Computed values

At the DFT-r2SCAN level, Li$_{4}$Ca$_{3}$Sn$_{2}$N$_{6}$ [C2/m] shows a distance to the next valence band of 0.13 eV.

At the DFT-r2SCAN level, InTaF$_{6}$ [P1] shows a distance to the next valence band of 2.90 eV.

According to DFT-r2SCAN, CsAl(SeO$_{4}$)$_{2}$ [C2/m] has a distance to the next valence band of 0.16 eV.

At the r²SCAN+rVV10 level, C11H15FN2O5 [C2] shows a distance to the next valence band of 0.07 eV.